Computed values

When rhombohedral InGa4P2As3 in R3m is calculated with r²SCAN, the volume of the unit cell (hexagonal axes) is 684.8 Å³ and the number of formula units Z is 3.
When tetragonal Ti6MoWCo4 in I4/mmm is calculated with optB88-vdW, the volume of the unit cell (24 atoms) is 335.7 Å³.
When hexagonal Sc3O in P6_322 is calculated with r²SCAN, the cell volume V (Z = 2) is 142.5 Å³ and the volume per atom is 17.81 Å³.
We ran GGA-PBEsol on B2 AlPt in Pm-3m and found that its volume of the conventional unit cell is 28.78 Å³ and its number of atoms in the cell is 2.
When rhombohedral AlB3As4 in R3m is calculated with r²SCAN, the unit cell volume (hexagonal axes, 24 atoms) is 380.1 Å³.
We ran HSE06+D3 on H3PO4 in Cm (remark: doubtful: it relaxed to a cell whose proportions differ from the given one's by over 8%) and found that its unit cell volume (16 atoms) is 153.5 Å³.
When triclinic Mg7Be15In2Te24 in P1 is calculated with HSEsol, the unit-cell volume (48 atoms) is 1247 Å³.
We ran r²SCAN on rhombohedral Sc4InN5 in R-3m and found that its unit cell volume (hexagonal axes) is 351.4 Å³ and its number of atoms in the cell is 30.